Computed values

When glassy Na<sub>14.6</sub>Si<sub>14.6</sub>Al<sub>13.7</sub>O<sub>57.1</sub> is calculated with r2SCAN+rVV10 (remark: a learned potential made the glass), the Cahill-Pohl minimum thermal conductivity at 300 K is 1.0 W/(m K), the Cahill-Pohl minimum thermal conductivity at high temperature is 1.2 W/(m K), the longitudinal speed of sound is 5.66 km/s and the transverse speed of sound is 3.26 km/s.
We ran DD-r2SCANH on AgGaSe<sub>2</sub>O<sub>8</sub> (C2/m, no. 12) and found that its computed widest gap near the Fermi level is 4.716 eV and its computed gap between filled and empty levels is 4.716 eV.
When a P<sub>C</sub>-Cl<sub>C</sub> pair in 4H-carborundum (P6<sub>3</sub>mc, no. 186) is calculated with HSE06, the transition level above valence band (+3/+2) is 1.70 eV, the transition level below conduction band (+3/+2) is 1.44 eV, the transition level above valence band (+2/+1) is 2.38 eV, the transition level below conduction band (+2/+1) is 0.76 eV, the transition level above valence band (+1/0) is 2.49 eV and the transition level below conduction band (+1/0) is 0.65 eV.
We ran r²SCAN on Y<sub>3</sub>Co<sub>3</sub>Zn intermetallic (Cmcm, no. 63) and found that its shear modulus is 29.7 GPa, its Young's modulus is 79.5 GPa, its Poisson ratio is 0.34, its density is 6.31 g/cm³, its hydrostatic bulk modulus is 83.1 GPa and its universal anisotropy index is 0.24.
When potassium plutonium oxide (K<sub>5</sub>Pu<sub>3</sub>O<sub>12</sub>) (P-62m, no. 189) is calculated with r²SCAN, the elastic constant (C11) is 66.1 GPa, the elastic constant (C12) is 33.0 GPa, the elastic constant (C13) is 21.9 GPa, the elastic constant (C33) is 193 GPa and the elastic constant (C44) is 24.1 GPa.
We ran HSE06 on Ag2SeO4 (Fddd) and found that its computed smallest direct gap is 2.555 eV.
We ran r²SCAN on TiNi<sub>4</sub>Pd intermetallic (F-43m, no. 216) and found that its formation energy is -0.31 eV per atom.
When N on Te's site in Mg3Te2Se (Cc) (site 4a at 0.39 0.25 0.64) is calculated with r2SCAN+rVV10 with HSE06 band edges (remark: further charges may be stable), the transition level above valence band (0/-1) is 0.81 eV and the transition level below conduction band (0/-1) is 2.39 eV.